First-principles data

Calculations on MnRe2O8 [P-3m1] (biaxially strained by +0.5% in the (0001) plane) with r2SCAN+rVV10 (remark: not the ground state) yield a net magnetization of 0.45 μB/atom. With DFT-r2SCAN, we obtain for CaZr20Nb6N27 [Fm-3m] a net magnetization of 0.00 μB/atom. With DFT-r2SCAN, we obtain for Rh3Cu4 [I4/mmm] a net magnetization of 0.00 μB/atom. Calculations on MoBr4 [C2/m] with HSE12s yield a net magnetization of 0.20 μB/atom. Calculations on ZnSc3N2 [P63/mmc] with DFT-r2SCAN yield a net magnetization of 0.03 μB/atom. With r2SCAN+U, we obtain for Cr(Se2O5)(HSeO3) [Pnma] a net magnetization of 0.00 μB/atom. Calculations on CsCe(BO3)(CO3) [P-1] with r2SCAN+rVV10 yield a net magnetization of 0.00 μB/atom. Calculations on ordered Sr0.25Ca0.75MnO3 [Pm] with r2SCAN+U yield a net magnetization of 0.00 μB/atom.